Simulation summary

Crystal & Symmetry & Method & Remark & κ$_{lat}$ anisotropy (most conductive over least conductive direction) at room temperature in HSE06 & Lowest principal lattice thermal conductivity κ$_{lat}$ at room temperature with the HSE06 hybrid functional [W/m-K] & Orientationally averaged κ$_{ph}$ at room temperature from the BTE with HSE06 force constants [W/m-K] \\
\hline
ordered CdSnAs$_{1.5}$P$_{0.5}$ & C2 & Boltzmann equation in the hybrid HSE06 & k-mesh untested & 1.11 & 9.09 & 9.69 \\